We ran SevenNet-l3i5 (machine-learned potential) on the (010) surface of LaZn2GaGe (space group Imm2) (4.3 Å film) and found that its γ_surf is 0.65 J/m^2.